formula	symmetry	system	functional	remark	result	measured
Y3Cu2Zn9	Immm	-	r2SCAN	-	reflectivity (450 nm) 54 %; reflectivity (550 nm) 58 %; reflectivity (633 nm) 67 %; reflectivity (650 nm) 68 %	-
Zr3Tc2Au	P4/mmm	-	r2SCAN	-	mean imaginary part of the interband dielectric function from 800 to 2500 nm 25	-
HfPd4Al5	P4/mmm	-	r2SCAN	-	Drude plasma frequency 5.51 eV; RMS Fermi velocity 7.09 ×10⁵ m/s; resistivity–mean free path product (ρλ) 12.1 ×10⁻¹⁶ Ω m²; lowest plasma frequency ωp 4.95 eV; max. plasma freq. 5.77 eV; ρ0λ along the best axis 10.9 ×10⁻¹⁶ Ω m²	-
SbSe2	C2/m	holes in the valence band	r²SCAN + spin-orbit coupling	The undoped crystal's own electrons and holes change the coefficient by 10 μV/K or more up to 10¹⁹ per cm³ at 900 K, and the second set's often at heavier doping and lower temperature too. Those values hang on the gap, and on giving electrons and holes the same relaxation time. r2SCAN usually makes a gap too narrow. HSE06 gives these bands a gap of 1.14 eV	Seebeck coefficient (1e+18 cm⁻³ doping, 300 K) 625 μV K⁻¹; Seebeck coefficient (1e+19 cm⁻³ doping, 300 K) 427 μV K⁻¹; Seebeck coefficient (1e+20 cm⁻³ doping, 300 K) 237 μV K⁻¹; Seebeck coefficient (1e+21 cm⁻³ doping, 300 K) 73 μV K⁻¹	-
PdAu2Bi	Pmmn	-	r2SCAN	-	cell volume per atom 19.8 Å³ per atom	-
NaFe2O3	P2_1/m	-	r²SCAN+U shifted to the HSE06 gap	-	theoretical absorption threshold measured from the band-gap energy 1.36 eV; direct absorption edge (α = 10 μm⁻¹) 3.03 eV; direct absorption coefficient at 589 nm 0.00 per μm; photovoltaic efficiency limit of a 0.5 μm film from direct optical transitions 4.3 %	-
Mg8Ir2Cu	C2/m	-	r2SCAN	-	absorptive part of the interband relative permittivity at 3 eV 11; absorptive part of the interband relative permittivity at 5 eV 3.9	-
CsKZn2Cl6	C2/c	-	r²SCAN+rVV10	-	m* of holes at 26° from the c-axis 3.0 m₀; hole effective mass at 9° from [101] 7.3 m₀; hole eff. mass (b direction) 7.7 m₀	-
HfO2	Pbca	-	HSE06	-	theoretical band gap Eg 5.66 eV	HfO2 (phase not stated): band gap = 6.07 eV
U2PdGa3	P6_3/mmc	(10-10) surface	r2SCAN	-	surface energy γ 1.35 J/m²	-
VTe4	P4/mcc	(100) surface, 12.7 Å film	PBEsol	-	average nearest-neighbor distance ⟨dNN⟩ 2.784 Å; height difference between the highest and lowest nuclei in the film 10.51 Å; shortest interatomic distance 2.764 Å	-
C10H9ClN4S	P-1	-	r²SCAN+rVV10	-	S 3p orbital occupancy per atom 4.4; S 3p-band center vs. VBM (occupied states) -1.62 eV; Cl 3p orbital occupancy per atom 5.0; Cl 3p-band center vs. VBM (occupied states) -3.69 eV	-
Y2Cu3In	Fmmm	-	r2SCAN	-	PDOS(EF) of yttrium 4d orbitals per eV per atom of Y 1.07; PDOS(EF) of copper 3d orbitals per eV per atom of Cu 0.12; PDOS(EF) of indium 5s orbitals per eV per atom of In 0.031; PDOS(EF) of indium 5p orbitals per eV per atom of In 0.93	-
CaPtGa2O5	P21/m	-	r2SCAN	-	cell volume per atom 11.8 Å³ per atom	-
ScSbO4	Cmmm	on the lattice of ScBiO4	mBJ	-	theoretical minimum direct band gap 2.477 eV	-
ThCr2Si2-type CeNi2As2	-	-	r2SCAN	-	nearest-neighbour Ni–As distance 2.35 Å; nearest-neighbour Ce–As distance 3.18 Å	-
Sr2CrPd3As4	P-4m2	-	r2SCAN	-	bulk modulus B0 87 GPa	-
chalcopyrite BeSiAs2	I-42d	conduction electrons	HSE06 + spin-orbit coupling	-	largest ratio of power factor to scattering time at 300 K 12 ×10¹⁰ W/(m K² s); largest ratio of power factor to scattering time at 600 K 34 ×10¹⁰ W/(m K² s); largest ratio of power factor to scattering time at 900 K 66 ×10¹⁰ W/(m K² s)	-
MgTa6C3S6	C2/m	-	r2SCAN	-	ρ × λ (worst axis) 245 ×10⁻¹⁶ Ω m²	-
AuAlSe2	I-42d	on the lattice of AgAlSe2	r2SCAN	-	harmonic mean of the directional hole effective masses 0.267 m₀	-
Ga5Sb3Te3	Pmm2	-	HISS	-	theoretical band gap Eg 0.94 eV	-
ordered Sr0.5Ca0.5Ag	Amm2	-	r2SCAN	-	unscreened plasma energy of the conduction electrons 4.52 eV; lowest bare plasma energy over all polarisations 3.98 eV; lowest plasmon energy ħω_pl 4.40 eV; transparency window width above the plasmon energy 0.00 eV; plasmonic quality factor −ε1/ε2 at 633 nm 1.0; solar absorptivity of the opaque material 32 %	-
trilayer nickelate La4Ni3O8	-	zinc-on-nickel substitution (site 1 of 2), 1 in 6	r2SCAN	-	electronic density of states near the Fermi level (within about 0.4 eV) 0.101 states/eV per atom; degree of spin polarisation around EF 25.13 %; net spin magnetisation per cell 3.99 μB; maximum local spin moment 0.885 μB	-
TmTl(110) [Pm-3m]/CdS(110) [F-43m] junction	-	-	r²SCAN+rVV10	this method failed a lab check: work of separation	work of separation (WoS) 1.47 J/m²	-